Simulation summary

Task: estimate the DFT-LDA result for GaAgSc2 in Fm-3m.
Answer: density of states within about 0.2 eV of the Fermi level 0.880 states/eV per atom and mean Fermi velocity 2.420 10⁵ m/s

Task: estimate the r2SCAN meta-GGA result for ZrRhPtZn in I-4m2.
Answer: electrons per atom (filled shells, Zn 3d) 10 and band centre from the Fermi level (filled shells, Zn 3d) -7.42 eV